CuGa2SiN4 (space group P-6m2); PBEsol; volume of the conventional unit cell (Z = 1) 82.38 Å³
CdSnP2 (space group R3m); PBEsol; volume of the conventional unit cell (hexagonal axes) 302.3 Å³; number of atoms in the cell 12
monoclinic SnBaS2 (space group P21/c, #14); vdW-DF3-opt2; volume of the conventional unit cell 457.9 Å³; number of atoms in the cell 16; volume per atom 28.62 Å³
TmCoAl (space group Amm2); PBE; volume of the conventional unit cell (24 atoms) 407.8 Å³
orthorhombic RuTi2O6 (space group Pmn21, #31); r2SCAN; volume of the conventional unit cell 752.4 Å³; number of atoms in the cell 72
orthorhombic GaAlPSb (space group Pmc21, #26); r2SCAN; volume of the conventional unit cell 195.8 Å³; number of formula units Z 2
rhombohedral CrScF6 (space group R32, #155); r2SCAN+U; volume of the conventional unit cell (hexagonal axes) 631.2 Å³; number of atoms in the cell 48
Cr2CN (space group P-3m1); PBEsol (remark: doubtful); volume of the conventional unit cell 75.23 Å³; number of atoms in the cell 8
tetragonal NiPdNbTa (space group P4mm, #99); PBEsol; volume of the conventional unit cell 60.59 Å³; number of formula units Z 1; volume per atom 15.15 Å³
tetragonal Pt3Ir3Ta2B2 (space group P4mm, #99); PBE; volume of the conventional unit cell 150.3 Å³; number of atoms in the cell 10; volume per atom 15.03 Å³
rhombohedral VI3 (space group R-3); r2SCAN+rVV10; volume of the conventional unit cell (hexagonal axes) 838.8 Å³; number of formula units Z 6
monoclinic ReW3SiP5 (space group Cm, #8); r2SCAN; volume of the conventional unit cell 303.4 Å³; number of formula units Z 2